Simulation summary

We ran PET-MAD-S 1.6 (machine-learned potential) on MgNi2Sb (space group Fm-3m) (remark: without LO-TO splitting) and found that its highest Γ-point phonon frequency is 279 cm^-1. We ran rVV10 on monoclinic LiHgBr3 (space group C2/m) (remark: without LO-TO splitting) and found that its highest Γ-point phonon frequency is 271 cm^-1. We ran r²SCAN+U on NiTiTaO6 (space group P42nm) (remark: without LO-TO splitting) and found that its highest Γ-point phonon frequency is 823 cm^-1. When rhombohedral W2NiAl3 (space group R-3m) (uniaxial [0001] strain of -1.5%) is calculated with EAM (force field) (remark: doubtful: it relaxed to a cell whose proportions differ from the given one's by over 8%; without LO-TO splitting), the highest Γ-point phonon frequency is 465 cm^-1. We ran GGA-PBEsol on tetragonal TaW4Mo4 (space group I4/mmm) (remark: without LO-TO splitting) and found that its highest Γ-point phonon frequency is 276 cm^-1. We ran GGA-PBEsol on orthorhombic Rb2K2Sr3CaSb4 (space group Fmm2) (remark: without LO-TO splitting) and found that its highest Γ-point phonon frequency is 184 cm^-1. When rhombohedral Nb2Cr3Mo (space group R-3m) is calculated with HSE (remark: without LO-TO splitting), the highest Γ-point phonon frequency is 398 cm^-1. We ran HSE on Cu3Au-type Pt3In (uniaxial [111] strain of +2.25%) (remark: without LO-TO splitting) and found that its highest Γ-point phonon frequency is 184 cm^-1. We ran PET-OMat-S (machine-learned potential) on tetragonal YHf4Mn5 (space group P4/mmm) (remark: without LO-TO splitting) and found that its highest Γ-point phonon frequency is 194 cm^-1. We ran r²SCAN on α-Sm2S3 (remark: without LO-TO splitting) and found that its highest Γ-point phonon frequency is 336 cm^-1. We ran r²SCAN on monoclinic In2GeBi2 (space group C2/m) (cell parameters taken from In2SnBi2) (remark: without LO-TO splitting) and found that its highest Γ-point phonon frequency is 113 cm^-1. We ran r²SCAN+rVV10 on monoclinic BaCaGeS4 (space group P21/m) (remark: has imaginary modes; without LO-TO splitting) and found that its highest Γ-point phonon frequency is 431 cm^-1. We ran MACE-MPA-0 (machine-learned potential) on SnGe2SiO8 (space group P-4) (remark: without LO-TO splitting) and found that its highest Γ-point phonon frequency is 942 cm^-1. When orthorhombic MoO3 (space group Pbcn) is calculated with HSE (remark: without LO-TO splitting), the highest Γ-point phonon frequency is 1080 cm^-1. Experimentally, MoO3 (Pnma) has a highest zone-centre phonon of 996 cm⁻¹ (298 K, b_u Mo-O1 stretch, infrared spectroscopy). When cubic ErPtSb (space group F-43m) is calculated with r²SCAN (remark: without LO-TO splitting), the highest Γ-point phonon frequency is 150 cm^-1. We ran r²SCAN+rVV10 on monoclinic BaSn2S3 (space group P21/m) (remark: without LO-TO splitting) and found that its highest Γ-point phonon frequency is 319 cm^-1.